First-principles data

We ran DFT (r2SCAN) on SrPdGa6 in P4/mmm and found that its lightness (L*) is 80, its a* is -1, its color parameter b* is 0.00 and its CIE 1976 a,b chroma is 1.